Calculated properties

## orthorhombic Zn₃Rh₄Cr [Pmmm]
r²SCAN results
energy above hull: 25 meV/atom
cohesive energy: 4.08 eV/atom
states at Fermi level: 0.56 per eV per atom
unenhanced Sommerfeld coefficient: 10.56 mJ/(mol K²)
density: 10.23 g/cm³

## monoclinic CrAgTl₂S₄ [C2/c]
r²SCAN+rVV10 results
energy above hull: 87 meV/atom
cohesive energy: 3.44 eV/atom
states at Fermi level: 0.25 per eV per atom
unenhanced Sommerfeld coefficient: 4.72 mJ/(mol K²)
density: 5.90 g/cm³
formation energy with spin-orbit coupling: -0.414 eV/atom

## monoclinic CuNb₂As [P2₁/m]
r²SCAN results
energy above hull: 78 meV/atom
cohesive energy: 5.31 eV/atom
states at Fermi level: 0.30 per eV per atom
unenhanced Sommerfeld coefficient: 2.88 mJ/(mol K²)
density: 8.59 g/cm³

## Y3IrSn2 [Pnma]
r²SCAN results
energy above hull: 2 meV/atom
cohesive energy: 5.23 eV/atom
states at Fermi level: 0.43 per eV per atom
unenhanced Sommerfeld coefficient: 6.06 mJ/(mol K²)
density: 7.36 g/cm³
formation energy with spin-orbit coupling: -0.891 eV/atom

## Ti2NbPt [P42/mmc]
r²SCAN results
energy above hull: 6 meV/atom
cohesive energy: 6.02 eV/atom
states at Fermi level: 0.65 per eV per atom
unenhanced Sommerfeld coefficient: 6.16 mJ/(mol K²)
density: 9.72 g/cm³
formation energy with spin-orbit coupling: -0.655 eV/atom

## cubic Ni₂₀V₃B₆ [Fm-3m]
r²SCAN results
energy above hull: 0.0 meV/atom
cohesive energy: 5.28 eV/atom
states at Fermi level: 0.72 per eV per atom
unenhanced Sommerfeld coefficient: 49.3 mJ/(mol K²)
density: 8.31 g/cm³

## hexagonal BiPd₃ [P6₃/mmc]
r²SCAN results
energy above hull: 28 meV/atom
cohesive energy: 3.86 eV/atom
states at Fermi level: 0.68 per eV per atom
unenhanced Sommerfeld coefficient: 6.40 mJ/(mol K²)
density: 12.7 g/cm³
formation energy with spin-orbit coupling: -0.155 eV/atom

## YGe2 [Cmmm]
r²SCAN results
energy above hull: 75 meV/atom
cohesive energy: 4.57 eV/atom
states at Fermi level: 0.28 per eV per atom
unenhanced Sommerfeld coefficient: 1.98 mJ/(mol K²)
density: 6.07 g/cm³